{"formula": "Cu2Ga2SeS3", "sg": "C2", "case": "electrons", "xc": "r²SCAN+SOC", "Seebeck coefficient at 900 K (doping 1e+18 per cm³) [μV/K]": -409, "Seebeck coefficient at 900 K (doping 1e+19 per cm³) [μV/K]": -221, "Seebeck coefficient at 900 K (doping 1e+20 per cm³) [μV/K]": -86}
{"formula": "CdAl4As4S", "sg": "R3m, No. 160", "case": "p-type conduction", "xc": "r²SCAN+SOC", "Seebeck coefficient at 900 K (doping 1e+18 per cm³) [μV/K]": 632, "Seebeck coefficient at 900 K (doping 1e+19 per cm³) [μV/K]": 436, "Seebeck coefficient at 900 K (doping 1e+20 per cm³) [μV/K]": 254, "Seebeck coefficient at 900 K (doping 1e+21 per cm³) [μV/K]": 122}
{"formula": "Rb2PtCl6", "sg": "Fm-3m", "case": "electrons", "xc": "HSE06+SOC", "Seebeck coefficient at 900 K (doping 1e+18 per cm³) [μV/K]": -681, "Seebeck coefficient at 900 K (doping 1e+19 per cm³) [μV/K]": -483, "Seebeck coefficient at 900 K (doping 1e+20 per cm³) [μV/K]": -287, "Seebeck coefficient at 900 K (doping 1e+21 per cm³) [μV/K]": -110}
{"formula": "In2WO6", "sg": "P4_2/mnm, No. 136", "case": "electron carriers", "xc": "r²SCAN+SOC", "Seebeck coefficient at 900 K (doping 1e+18 per cm³) [μV/K]": -602, "Seebeck coefficient at 900 K (doping 1e+19 per cm³) [μV/K]": -404, "Seebeck coefficient at 900 K (doping 1e+20 per cm³) [μV/K]": -216, "Seebeck coefficient at 900 K (doping 1e+21 per cm³) [μV/K]": -81}
{"formula": "Sr6Se5", "sg": "C2/m", "case": "electrons", "xc": "r²SCAN+SOC", "remark": "The undoped crystal's own electrons and holes change the coefficient by 10 μV/K or more up to 10¹⁹ per cm³ at 600 K and up to 10²⁰ at 900 K, and the second set's often at heavier doping and lower temperature too. Those values hang on the gap, and on giving electrons and holes the same relaxation time. r2SCAN usually makes a gap too narrow. HSE06 gives these bands a gap of 0.71 eV", "Seebeck coefficient at 900 K (doping 1e+18 per cm³) [μV/K]": -262, "Seebeck coefficient at 900 K (doping 1e+19 per cm³) [μV/K]": -268, "Seebeck coefficient at 900 K (doping 1e+20 per cm³) [μV/K]": -246, "Seebeck coefficient at 900 K (doping 1e+21 per cm³) [μV/K]": -91}
{"formula": "CdIn2SnAs4", "sg": "I-42m, No. 121", "case": "electron carriers", "xc": "r²SCAN+SOC", "remark": "The undoped crystal's own electrons and holes change the coefficient by 10 μV/K or more up to 10¹⁸ per cm³ at 600 K and up to 10¹⁸ at 900 K, and the second set's often at heavier doping and lower temperature too. Those values hang on the gap, and on giving electrons and holes the same relaxation time. r2SCAN usually makes a gap too narrow. HSE06 gives these bands a gap of 0.30 eV", "Seebeck coefficient at 900 K (doping 1e+18 per cm³) [μV/K]": -72, "Seebeck coefficient at 900 K (doping 1e+19 per cm³) [μV/K]": -90}
{"formula": "LiLa2HO3", "sg": "Immm, No. 71", "case": "p-type conduction", "xc": "r²SCAN+SOC", "Seebeck coefficient at 900 K (doping 1e+18 per cm³) [μV/K]": 674, "Seebeck coefficient at 900 K (doping 1e+19 per cm³) [μV/K]": 476, "Seebeck coefficient at 900 K (doping 1e+20 per cm³) [μV/K]": 278, "Seebeck coefficient at 900 K (doping 1e+21 per cm³) [μV/K]": 90}
{"formula": "SrCl2·2H2O", "sg": "C2/c, No. 15", "case": "electron carriers", "xc": "r²SCAN+SOC", "Seebeck coefficient at 900 K (doping 1e+18 per cm³) [μV/K]": -522, "Seebeck coefficient at 900 K (doping 1e+19 per cm³) [μV/K]": -325, "Seebeck coefficient at 900 K (doping 1e+20 per cm³) [μV/K]": -146}
{"formula": "Zn2Sn2Sb3As", "sg": "C2, No. 5", "case": "electron carriers", "xc": "r²SCAN+SOC", "remark": "The undoped crystal's own electrons and holes change the coefficient by 10 μV/K or more up to 10¹⁸ per cm³ at 300 K, up to 10¹⁹ at 600 K and up to 10¹⁹ at 900 K, and the second set's often at heavier doping and lower temperature too. Those values hang on the gap, and on giving electrons and holes the same relaxation time. r2SCAN usually makes a gap too narrow. HSE06 gives these bands a gap of 0.35 eV", "Seebeck coefficient at 900 K (doping 1e+18 per cm³) [μV/K]": -84}
{"formula": "Sr3Ga2O6", "sg": "I4/mmm", "case": "holes", "xc": "HSE06+SOC", "Seebeck coefficient at 900 K (doping 1e+18 per cm³) [μV/K]": 734, "Seebeck coefficient at 900 K (doping 1e+19 per cm³) [μV/K]": 536, "Seebeck coefficient at 900 K (doping 1e+20 per cm³) [μV/K]": 342, "Seebeck coefficient at 900 K (doping 1e+21 per cm³) [μV/K]": 176}
{"formula": "In2F3", "sg": "C2/m, No. 12", "case": "p-type conduction", "xc": "HSE06+SOC", "Seebeck coefficient at 900 K (doping 1e+18 per cm³) [μV/K]": 660, "Seebeck coefficient at 900 K (doping 1e+19 per cm³) [μV/K]": 462, "Seebeck coefficient at 900 K (doping 1e+20 per cm³) [μV/K]": 267, "Seebeck coefficient at 900 K (doping 1e+21 per cm³) [μV/K]": 91}
{"formula": "CaTiF6", "sg": "Fm-3m, No. 225", "case": "electron carriers", "xc": "r²SCAN+SOC", "remark": "The electrons are so heavy that they may hop rather than move in bands, which the calculation assumes", "Seebeck coefficient at 900 K (doping 1e+18 per cm³) [μV/K]": -888, "Seebeck coefficient at 900 K (doping 1e+19 per cm³) [μV/K]": -690, "Seebeck coefficient at 900 K (doping 1e+20 per cm³) [μV/K]": -491, "Seebeck coefficient at 900 K (doping 1e+21 per cm³) [μV/K]": -291}
{"formula": "LiHoGe", "sg": "P-62m, No. 189", "case": "electron carriers", "xc": "r²SCAN+SOC", "remark": "The undoped crystal's own electrons and holes change the coefficient by 10 μV/K or more up to 10²⁰ per cm³ at 300 K, up to 10²⁰ at 600 K and up to 10²⁰ at 900 K, and the second set's often at heavier doping and lower temperature too. Those values hang on the overlap, and on giving electrons and holes the same relaxation time. r2SCAN can close a real gap. In the DFT code and without spin-orbit coupling, HSE06 gives these bands no gap", "Seebeck coefficient at 900 K (doping 1e+18 per cm³) [μV/K]": -26, "Seebeck coefficient at 900 K (doping 1e+19 per cm³) [μV/K]": -28, "Seebeck coefficient at 900 K (doping 1e+20 per cm³) [μV/K]": -47, "Seebeck coefficient at 900 K (doping 1e+21 per cm³) [μV/K]": -42}
{"formula": "C10H16O10Zn", "sg": "P-1, No. 2", "case": "electron carriers", "xc": "HSE06+SOC", "Seebeck coefficient at 900 K (doping 1e+18 per cm³) [μV/K]": -723, "Seebeck coefficient at 900 K (doping 1e+19 per cm³) [μV/K]": -524, "Seebeck coefficient at 900 K (doping 1e+20 per cm³) [μV/K]": -326, "Seebeck coefficient at 900 K (doping 1e+21 per cm³) [μV/K]": -125}
{"formula": "KMgP", "sg": "P4/nmm, No. 129", "case": "electron carriers", "xc": "HSE06+SOC", "Seebeck coefficient at 900 K (doping 1e+18 per cm³) [μV/K]": -458, "Seebeck coefficient at 900 K (doping 1e+19 per cm³) [μV/K]": -267, "Seebeck coefficient at 900 K (doping 1e+20 per cm³) [μV/K]": -127}
{"formula": "Ca5GeSe6", "sg": "C2/m, No. 12", "case": "electron carriers", "xc": "r²SCAN+SOC", "Seebeck coefficient at 900 K (doping 1e+18 per cm³) [μV/K]": -644, "Seebeck coefficient at 900 K (doping 1e+19 per cm³) [μV/K]": -446, "Seebeck coefficient at 900 K (doping 1e+20 per cm³) [μV/K]": -252, "Seebeck coefficient at 900 K (doping 1e+21 per cm³) [μV/K]": -83}
{"formula": "AlTa3(PO4)6", "sg": "R3, No. 146", "case": "p-type conduction", "xc": "r²SCAN+SOC", "remark": "The holes are so heavy that they may hop rather than move in bands, which the calculation assumes", "Seebeck coefficient at 900 K (doping 1e+18 per cm³) [μV/K]": 815, "Seebeck coefficient at 900 K (doping 1e+19 per cm³) [μV/K]": 617, "Seebeck coefficient at 900 K (doping 1e+20 per cm³) [μV/K]": 418, "Seebeck coefficient at 900 K (doping 1e+21 per cm³) [μV/K]": 219}
{"formula": "ZnTiN2", "sg": "I-42d, No. 122", "case": "p-type conduction", "xc": "HSE06+SOC", "Seebeck coefficient at 900 K (doping 1e+18 per cm³) [μV/K]": 786, "Seebeck coefficient at 900 K (doping 1e+19 per cm³) [μV/K]": 587, "Seebeck coefficient at 900 K (doping 1e+20 per cm³) [μV/K]": 390, "Seebeck coefficient at 900 K (doping 1e+21 per cm³) [μV/K]": 203}
{"formula": "WSiO5", "sg": "C2/c", "case": "electrons", "xc": "HSE06+SOC", "Seebeck coefficient at 900 K (doping 1e+18 per cm³) [μV/K]": -764, "Seebeck coefficient at 900 K (doping 1e+19 per cm³) [μV/K]": -566, "Seebeck coefficient at 900 K (doping 1e+20 per cm³) [μV/K]": -368, "Seebeck coefficient at 900 K (doping 1e+21 per cm³) [μV/K]": -177}
{"formula": "SrZnHf2N4", "sg": "Cmcm, No. 63", "case": "p-type conduction", "xc": "HSE06+SOC", "Seebeck coefficient at 900 K (doping 1e+18 per cm³) [μV/K]": 730, "Seebeck coefficient at 900 K (doping 1e+19 per cm³) [μV/K]": 532, "Seebeck coefficient at 900 K (doping 1e+20 per cm³) [μV/K]": 341, "Seebeck coefficient at 900 K (doping 1e+21 per cm³) [μV/K]": 170}
{"formula": "BaYAuTeSe2", "sg": "Cmcm, No. 63", "case": "electron carriers", "xc": "r²SCAN+SOC", "remark": "The undoped crystal's own electrons and holes change the coefficient by 10 μV/K or more up to 10¹⁸ per cm³ at 900 K, and the second set's often at heavier doping and lower temperature too. Those values hang on the gap, and on giving electrons and holes the same relaxation time. r2SCAN usually makes a gap too narrow. HSE06 gives these bands a gap of 1.43 eV", "Seebeck coefficient at 900 K (doping 1e+18 per cm³) [μV/K]": -622, "Seebeck coefficient at 900 K (doping 1e+19 per cm³) [μV/K]": -462, "Seebeck coefficient at 900 K (doping 1e+20 per cm³) [μV/K]": -267, "Seebeck coefficient at 900 K (doping 1e+21 per cm³) [μV/K]": -94}
{"formula": "huntite-type YAl3(BO3)4", "case": "electron carriers", "xc": "HSE06+SOC", "Seebeck coefficient at 900 K (doping 1e+18 per cm³) [μV/K]": -782, "Seebeck coefficient at 900 K (doping 1e+19 per cm³) [μV/K]": -583, "Seebeck coefficient at 900 K (doping 1e+20 per cm³) [μV/K]": -385, "Seebeck coefficient at 900 K (doping 1e+21 per cm³) [μV/K]": -183}
{"formula": "Sc2Se3", "sg": "C2/m, No. 12", "case": "p-type conduction", "xc": "HSE06+SOC", "Seebeck coefficient at 900 K (doping 1e+18 per cm³) [μV/K]": 589, "Seebeck coefficient at 900 K (doping 1e+19 per cm³) [μV/K]": 394, "Seebeck coefficient at 900 K (doping 1e+20 per cm³) [μV/K]": 206, "Seebeck coefficient at 900 K (doping 1e+21 per cm³) [μV/K]": 79}
{"formula": "Ga2SeS2", "sg": "Imm2, No. 44", "case": "electron carriers", "xc": "r²SCAN+SOC", "Seebeck coefficient at 900 K (doping 1e+18 per cm³) [μV/K]": -508, "Seebeck coefficient at 900 K (doping 1e+19 per cm³) [μV/K]": -319, "Seebeck coefficient at 900 K (doping 1e+20 per cm³) [μV/K]": -178}